Calculated properties

When Mg8Si3Ge (Pm-3m, #221) is calculated with PET-OMAD-S (machine-learned potential), the unit cell volume is 253.8 Å³ and the number of formula units Z is 1.

When HgY (Pm-3m, #221) is calculated with DFT-LDA, the unit cell volume (2 atoms) is 47.68 Å³.

We ran HSE06 hybrid DFT on Hf2NbGa2 (P4/mbm) and found that its volume of the unit cell is 184.3 Å³ and its number of formula units Z is 2.

When Sc5MnBi3 (P63/mcm) is calculated with DFT (PBE), the unit-cell volume is 411.5 Å³ and the number of atoms in the cell is 18.

When ZnGeAs2 (P-4m2, #115) is calculated with r²SCAN+rVV10, the unit-cell volume (Z = 1) is 89.00 Å³.

When Ni2Ir3Cu (P3m1, #156) is calculated with PET-OMat-S (machine-learned potential), the volume of the conventional unit cell (Z = 1) is 78.98 Å³ and the volume per atom is 13.16 Å³.

We ran rev-vdW-DF2 on SnGeSb2Te5 (R3m, #160) and found that its volume of the unit cell (hexagonal axes, Z = 3) is 862.6 Å³.

We ran r2SCAN meta-GGA on AuSe (C2/m) and found that its cell volume (8 atoms) is 200.6 Å³.

We ran PET-OMAD-S (machine-learned potential) on Sc3SbSeTe5 (Cm, #8) and found that its cell volume (20 atoms) is 573.6 Å³.

We ran r2SCAN meta-GGA on IrSnCdO6 (P312, #149) and found that its unit cell volume is 114.2 Å³, its number of atoms in the cell is 9 and its volume per atom is 12.69 Å³.

We ran MACE-MPA-0 (machine-learned potential) on Cd3MgSSe3 (R3m, #160) and found that its conventional cell volume (hexagonal axes) is 682.4 Å³, its number of atoms in the cell is 24 and its volume per atom is 28.43 Å³.

We ran r2SCAN meta-GGA on Dy2MgS4 (Pbam) and found that its volume of the unit cell is 298.5 Å³ and its number of atoms in the cell is 14.

We ran r²SCAN+SOC on Mg2Cu3Ge (R-3m) and found that its unit cell volume (hexagonal axes, Z = 3) is 261.3 Å³ and its volume per atom is 14.52 Å³.

When RuNiLaSi2 (P4/nmm, #129) is calculated with DFT (PBEsol), the cell volume is 164.2 Å³, the number of atoms in the cell is 10 and the volume per atom is 16.42 Å³.

We ran SCAN+rVV10 on Ti4Se3S (C2, #5) and found that its unit cell volume is 261.3 Å³, its number of atoms in the cell is 16 and its volume per atom is 16.33 Å³.

We ran r²SCAN+rVV10 on PtWO4 (Cmm2) and found that its unit cell volume (Z = 2) is 166.9 Å³.

When MnCrO5As (C2/c, #15) is calculated with r2SCAN meta-GGA, the unit cell volume is 378.9 Å³ and the number of formula units Z is 4.

When Hf3MgN (Cmcm, #63) is calculated with r2SCAN meta-GGA, the unit cell volume (Z = 4) is 355.2 Å³.

When Cu2SbS4 (P-3m1, #164) is calculated with DFT (PBEsol), the conventional cell volume is 135.4 Å³, the number of formula units Z is 1 and the volume per atom is 19.34 Å³.

When GaSiO3 (P-31m) is calculated with r²SCAN+rVV10, the unit cell volume is 113.7 Å³ and the number of atoms in the cell is 10.

We ran r2SCAN meta-GGA on Ir3Cu5 (Cmmm) and found that its cell volume (Z = 2) is 203.7 Å³.

When TiZrHfTe6 (P3m1, #156) is calculated with rVV10, the cell volume (Z = 1) is 271.5 Å³.

We ran r2SCAN meta-GGA on La2ScAlO6 (P-6m2) and found that its unit cell volume (10 atoms) is 143.3 Å³.

We ran r²SCAN0 on ZnMg15O16 (F-43m, #216) and found that its cell volume is 1179 Å³ and its number of formula units Z is 4.